Computed values

Task: estimate the GGA-PBEsol result for Yb₄Bi₂O (space group No. 139).
Answer: extinction coefficient at 193 nm 1.838

Task: estimate the GGA-PBEsol result for CaTiCl₆ (space group No. 148).
Answer: extinction coefficient at 193 nm 1.246